Calculations on tetragonal Al2CuCo [No. 123] with DFT-PBEsol yield a volume of the conventional unit cell (4 atoms) of 48.30 Å³.
Calculations on orthorhombic SnRuLa [No. 62] with DFT-r2SCAN yield a cell volume (12 atoms) of 280.0 Å³ and a volume per atom of 23.33 Å³.
Calculations on orthorhombic OsWB8 [No. 51] with DFT-PBE yield a unit-cell volume of 163.2 Å³ and a number of atoms in the cell of 20.
With DFT-r2SCAN, we obtain for orthorhombic Al4Pd2SrBa [No. 38] a volume of the conventional unit cell of 378.1 Å³, a number of formula units Z of 2 and a volume per atom of 23.63 Å³.
Calculations on orthorhombic Ti2CaO4 [No. 63] with DFT-r2SCAN yield a unit cell volume (28 atoms) of 299.0 Å³.
Calculations on monoclinic AuNaRb3ICl2 [No. 6] with DFT-PBEsol yield a conventional cell volume (Z = 1) of 287.1 Å³.
With DFT-r2SCAN, we obtain for tetragonal TaSrN2 [No. 129] a volume of the conventional unit cell (Z = 2) of 126.8 Å³.
With PET-OMAD-S (machine-learned potential), we obtain for orthorhombic InSc5N6 [No. 47] a unit-cell volume (12 atoms) of 136.6 Å³.